* Ga3Pd5Ba2 [Ibam, orthorhombic]: r2SCAN density of states at the Fermi level 0.38 per eV per atom
* YCa [P-3m1, trigonal]: r2SCAN density of states at the Fermi level 0.75 per eV per atom
* Mo2Pt [I41/amd]: r2SCAN density of states at the Fermi level 0.89 per eV per atom
* FeMn4Ge3 [P-31m, trigonal]: r2SCAN density of states at the Fermi level 0.38 per eV per atom
* NaCa3PtO6 [R-3c]: r2SCAN density of states at the Fermi level 0.29 per eV per atom
* ZnPt3SrB [P6/mmm, hexagonal]: r2SCAN density of states at the Fermi level 0.28 per eV per atom
* Fe7Y3B2 [P63/mmc, hexagonal]: r2SCAN density of states at the Fermi level 0.42 per eV per atom
* ZnIr5Y6 [Immm, orthorhombic]: r2SCAN density of states at the Fermi level 0.46 per eV per atom
* Ga2Pd2MgSr [P-3m1, trigonal]: r2SCAN density of states at the Fermi level 0.47 per eV per atom
* AgPd4Sc5 [P4/mmm, tetragonal]: r2SCAN density of states at the Fermi level 0.67 per eV per atom
* Cu4NiYb [F-43m, cubic]: r2SCAN density of states at the Fermi level 0.58 per eV per atom
* Ga5CoTm [P4/mmm, tetragonal]: r2SCAN density of states at the Fermi level 0.25 per eV per atom